First-principles data

| formula | symmetry | method | result |
|---|---|---|---|
| rhombohedral Na2O6SiTe | R3 | SevenNet-0 (machine-learned potential) | volume of the unit cell (hexagonal axes, 30 atoms) 356.9 Å³ |
| HfO2 | Pca21 | PET-OMAD-S+D3(BJ) (machine-learned potential) | volume of the unit cell 129.1 Å³; number of atoms in the cell 12; volume per atom 10.76 Å³ |
| BaCuSi | P63/mmc | BLYP | volume of the unit cell (6 atoms) 162.5 Å³; volume per atom 27.09 Å³ |
| rhombohedral Bi3Se4 | R-3m | DFT-r2SCAN | volume of the unit cell (hexagonal axes, Z = 3) 634.2 Å³ |
| cubic IrMoTaTi | F-43m | PET-MAD-S 1.6 (machine-learned potential) | volume of the unit cell 253.0 Å³; number of formula units Z 4 |
| tetragonal AsGa2InSb2 | I-4m2 | RPBE | volume of the unit cell (Z = 2) 299.0 Å³ |
| ScPt2Cd | P4/mmm | PET-OMAD-S (machine-learned potential) | volume of the unit cell (4 atoms) 67.86 Å³ |
| hexagonal K2O9Si3Ti | P63/m | DFT-r2SCAN | volume of the unit cell (30 atoms) 395.7 Å³ |
| trigonal HgI6PaSn | P-31c | r2SCAN+rVV10 | volume of the unit cell (18 atoms) 837.2 Å³ |
| trigonal AgSb4Te7 | P-3m1 | r2SCAN+rVV10 | volume of the unit cell (Z = 1) 373.9 Å³; volume per atom 31.16 Å³ |
| trigonal FeLaMnO6 | P312 | r2SCAN+U | volume of the unit cell 109.5 Å³; number of atoms in the cell 9 |
| BiPd3O4 | Fm-3m | DFT-PBE | volume of the unit cell (64 atoms) 934.4 Å³ |
| hexagonal diamond Si | P63/mmc | PET-MAD-S 1.6 (machine-learned potential) | volume of the unit cell (4 atoms) 80.84 Å³; volume per atom 20.21 Å³ |
| MgO3Si ilmenite | - | rigid-ion Morse (force field) | volume of the unit cell (hexagonal axes, Z = 6) 277.7 Å³ |
| rhombohedral C4V3Zr | R-3m | DFT-PBE | volume of the unit cell (hexagonal axes, Z = 3) 238.8 Å³ |
| thortveitite-type Cu2O7P2 | - | CHGNet 0.3.0 (machine-learned potential) | volume of the unit cell (22 atoms) 253.4 Å³ |
| monoclinic In3Rh7 | C2/m | DFT-r2SCAN | volume of the unit cell (20 atoms) 308.4 Å³ |
| HfTiO4 | I-4m2 | DFT-PBEsol | volume of the unit cell (12 atoms) 151.5 Å³ |
| orthorhombic FeO8Ta2V | Imm2 | r2SCAN+U | volume of the unit cell 266.9 Å³; number of formula units Z 2 |
| B2 TiRu | Pm-3m | DFT-PBE | volume of the unit cell 29.23 Å³; number of formula units Z 1; volume per atom 14.62 Å³ |
| tetragonal In2SiZr | I4/mmm | DFT-HSE06 | volume of the unit cell (Z = 2) 160.2 Å³ |
| tetragonal C4NbTi3 | I4/mmm | DFT-r2SCAN | volume of the unit cell (16 atoms) 166.9 Å³ |
| zinc-blende GeSi | F-43m | optB88-vdW | volume of the unit cell 177.4 Å³; number of formula units Z 4; volume per atom 22.17 Å³ |
| Sn2WO5 | C2/m | DFT-PBEsol | volume of the unit cell 527.7 Å³; number of formula units Z 4; volume per atom 16.49 Å³ |